First-principles data

Crystal & Space group & Method & Volume of the unit cell (14 atoms) [Å³] & Volume per atom [Å³] \\
\hline
Li2CdI4 & C2/m & PET-OMat-S (machine-learned potential) & 499.9 & 35.70 \\